* solid solution of 23% Ge in Si grown at 700 °C and containing 10^19 Zn dopant atoms per cm³: HSE (25% exact exchange in Si, 33% in Ge) defect energies with mass action log10 of the holes per cm³ 17.54, log10 of the compensating charge per cm³ 14.32, supersaturation 0.771 eV
* RaZrSe₃ [Pm3̄m, no. 221]: r²SCAN+rVV10 density 6.31 g/cm³, energy above competing phases 34 meV/atom, cohesive energy 5.03 eV/atom
* BeZnSeTe [P3m1], -0.5% biaxial strain in the (0001) plane: HSE06+D3(BJ) calculated smallest direct gap 2.441 eV
* CaGaN [P4/nmm, no. 129]: PBEsol resistivity at 300 K of a square wire 8 nm wide 21.7 μΩ cm